DFT results

Ba2FeReO6 (I4/mmm, no. 139) was studied in r2SCAN+U, where its field gradient Vzz (Re) equals -1.24 ×10²¹ V/m², its field gradient's asymmetry (Re) equals 0.00, its quadrupole coupling size (Re) equals 58.1 MHz and its highest NQR line (Re) equals 17.4 MHz.
KGe2SbBr8 (P-1, no. 2) was studied in r2SCAN+rVV10, where its field gradient Vzz (K) equals -1.31 ×10²¹ V/m², its field gradient's asymmetry (K) equals 0.54, its quadrupole coupling size (K) equals 1.91 MHz, its highest NQR line (K) equals 0.998 MHz, its field gradient Vzz (Ge) equals -8.27 ×10²¹ V/m² and its field gradient's asymmetry (Ge) equals 0.39.
Hf3GeC (Cmcm, no. 63) was studied in DFT (r2SCAN), where its field gradient Vzz (Ge) equals -1.70 ×10²¹ V/m², its field gradient's asymmetry (Ge) equals 0.20, its quadrupole coupling size (Ge) equals 8.06 MHz, its highest NQR line (Ge) equals 1.34 MHz, its field gradient Vzz (C) equals -0.48 ×10²¹ V/m² and its field gradient's asymmetry (C) equals 0.48.
Within DFT (r2SCAN), Sc4PtAgAu2 (R-3m, no. 166) is found to have a field gradient Vzz (Ag) of -2.74 ×10²¹ V/m² and a field gradient's asymmetry (Ag) of 0.00.
Sc8RuZn2 (C2/m, no. 12) was studied in DFT (r2SCAN), where its field gradient Vzz (Ru) equals -8.13 ×10²¹ V/m², its field gradient's asymmetry (Ru) equals 0.44, its quadrupole coupling size (Ru) equals 90.4 MHz, its highest NQR line (Ru) equals 26.2 MHz, its field gradient Vzz (Zn) equals -3.94 ×10²¹ V/m² and its field gradient's asymmetry (Zn) equals 0.41.
Within DFT (r2SCAN), Sc2Ga (P63/mmc) is found to have a field gradient Vzz (Ga) of 2.44 ×10²¹ V/m², a field gradient's asymmetry (Ga) of 0.01, a quadrupole coupling size (Ga) of 10.1 MHz and a highest NQR line (Ga) of 5.05 MHz.
Within DFT (r2SCAN), Mg2RuH4 (Cmcm) is found to have a field gradient Vzz (Mg) of 2.56 ×10²¹ V/m², a field gradient's asymmetry (Mg) of 0.89, a quadrupole coupling size (Mg) of 12.3 MHz, a highest NQR line (Mg) of 3.31 MHz, a field gradient Vzz (Ru) of -3.09 ×10²¹ V/m² and a field gradient's asymmetry (Ru) of 0.82.
RbTl2IrBr6 (Pmmn, no. 59) was studied in r2SCAN+rVV10, where its field gradient Vzz (Rb) equals 1.57 ×10²¹ V/m², its quadrupole coupling size (Rb) equals 5.08 MHz, its highest NQR line (Rb) equals 2.54 MHz and its field gradient Vzz (Tl) equals -4.22 ×10²¹ V/m².